First-principles data

Ga<sub>5</sub>AlAs<sub>6</sub> (Cm, No. 8) by GGA-PBEsol => volume of the unit cell 545.8 Å³, number of formula units Z 2
hafnium diselenide (P6<sub>3</sub>/mmc, No. 194) by LDA => volume of the unit cell (Z = 2) 139.8 Å³, volume per atom 23.30 Å³
RbNdSeS (R3m, No. 160) by r²SCAN+rVV10 => volume of the unit cell (hexagonal axes) 367.0 Å³, number of atoms in the cell 12
YGe<sub>3</sub> (Pm-3m, No. 221) by GGA-PBEsol => volume of the unit cell 77.15 Å³, number of atoms in the cell 4
CaMnSi<sub>2</sub>O<sub>6</sub> (C2, No. 5) by r²SCAN => volume of the unit cell (Z = 4) 479.6 Å³, volume per atom 11.99 Å³
Ca<sub>2</sub>MnO<sub>3</sub> (Fddd, No. 70) by r²SCAN+U => volume of the unit cell 1228 Å³, number of formula units Z 16, volume per atom 12.79 Å³
K4Mn2OsAs4 (I-42m) by r²SCAN+rVV10 => volume of the unit cell 558.4 Å³, number of atoms in the cell 22
AgNi<sub>3</sub>In<sub>2</sub> (P-6m2, No. 187) by RPBE => volume of the unit cell (Z = 1) 106.9 Å³
Y3NpSb4 (Pm-3m) by PET-OMat-S (machine-learned potential) => volume of the unit cell 241.1 Å³, number of formula units Z 1
MgCdPb2O4 (Pmm2) by SevenNet-0+D3(BJ) (machine-learned potential) (remark: doubtful: it relaxed to a cell whose proportions differ from the given one's by over 8%) => volume of the unit cell 134.0 Å³, number of atoms in the cell 8
Ca4MgZnP2As2 (Cm) by r²SCAN => volume of the unit cell 473.9 Å³, number of formula units Z 2
boron nitride (P-6m2, No. 187) by rev-vdW-DF2 => volume of the unit cell (Z = 2) 35.36 Å³
Mn<sub>5</sub>FeC<sub>2</sub> (Pmn2<sub>1</sub>, No. 31) by GGA-PBEsol => volume of the unit cell (16 atoms) 140.7 Å³
B2 MgAu (Pm-3m, No. 221) by GGA-PBE => volume of the unit cell 36.13 Å³, number of formula units Z 1
In<sub>4</sub>AsBi<sub>3</sub> (P-43m, No. 215) by OFR2 => volume of the unit cell (Z = 1) 280.6 Å³
chalcopyrite silver aluminum telluride by PBE+D3 => volume of the unit cell 480.3 Å³, number of formula units Z 4